Crystal  Symmetry  Method  Energy of mixing from B3As2Sb and B3P2Sb in the Imm2 structure [meV/atom]
monoclinic B3AsPSb  Cm, No. 8  PET-OMat-S (machine-learned potential)  4.057